First-principles data

r2SCAN+D4 run on H3P3O2Cl8 in P1 finished: theoretical density = 1.79 g/cc
r²SCAN run on fcc Ti finished: λ_e-ph = 1.134, electron mean free path at 300 K = 1.700 nm [experiment: Ti (P63/mmc): electron–phonon coupling constant = 0.38 (by McMillan's formula, from Tc and Debye temperature, mu* = 0.13)]
r2SCAN+U run on tetragonal RbBiV2O6 in P4/mmm finished: energy advantage of parallel spin alignment over the best alternative arrangement = -23 meV per magnetic atom
r²SCAN run on LiBiO2 in C2/c finished: magnetic moment per atom = 0.0 μB per atom